Simulation summary

ZnBeTe2 (space group I-42d), carriers: holes; PBEsol, with HSE06's band energies; full-matrix-element hole mobility along the axis where it is largest 250 cm²/(V s); basal-plane hole mobility (tetragonal, trigonal or hexagonal crystal) 250 cm²/(V s); μh along c (tetragonal, trigonal or hexagonal) 250 cm²/(V s); μ(m*_DOS/m0)^(3/2) for holes 130 cm²/(V s); hole momentum relaxation time 60 fs; abs(S) at nh = 10¹⁸ cm⁻³ (same model) 400 uV/K
tetragonal LaOF (space group P4/nmm), at 600 K; r²SCAN; κL along a 4.1 W m⁻¹ K⁻¹; lattice thermal conductivity along the b axis 4.1 W m⁻¹ K⁻¹; c-axis phonon thermal conductivity kph 2.3 W m⁻¹ K⁻¹
Hf4S (space group P2/c); r²SCAN; heat of formation -0.62 eV per atom
Sr2Cu3O5 (space group Immm), (0 0 1) face, Cu termination above O, from the bulk band edges; r²SCAN; surface electron affinity χ 4.45 eV
K4PoO4 (space group P-1); r²SCAN; energy above the ground-state hull 7 meV atom⁻¹; energy of cohesion 3.30 eV per atom; mass density 3.73 g/cm^3; formation energy E_f calculated with spin–orbit coupling (SOC) -1.355 eV per atom
AgPt5 (space group P4/mmm); GGA-PBEsol; c-axis resistivity–mean free path product 11.24 10⁻¹⁶ Ω m²
Pd15AuIn4 (space group P4/mmm), neutral indium vacancy (VIn) (site 1 of 2), 40-atom cell, from the pure elements; r²SCAN+rVV10; energy of formation 3.64 eV
Sr2FeZrO6 (space group Fm-3m); r²SCAN+U; intraband plasma frequency 2.64 eV; rms electron group velocity at EF 5.11 ×10⁵ m/s; ρ0 × λ 36.3 ×10⁻¹⁶ Ω m²
Mg7Zn5 (space group C2/m); r²SCAN; small-sphere absorption in water over the 400–700 nm range 5.1 μm²/μm³; small-sphere absorption in water over the 700–1350 nm range 2.0 μm²/μm³
Ca2ScPuO6 (space group P21/c); r²SCAN+U; absolute difference between majority- and minority-spin VBM energies 0.71 eV; onset of opposite-spin states above the bottom of the conduction band 0.38 eV
LaPtGe3 (space group I4mm), -1.5% uniaxial strain along [001]; r²SCAN+SOC; electronic DOS in a window of about ±0.2 eV centered on the Fermi energy 0.270 states/eV per atom; strain energy 1.709 meV atom⁻¹; longitudinal stress in uniaxial tension (+) or compression (−) -1.847 GPa
BaSrCdAs2 (space group Cmc2_1); GGA-PBEsol; hole conductivity effective mass (directional harmonic mean) 0.233 m_e; G_Hill 25.35 GPa; E_VRH 63.22 GPa; Poisson's ratio (Voigt–Reuss–Hill average) 0.247; polycrystalline longitudinal elastic wave velocity vl 3.703 km/s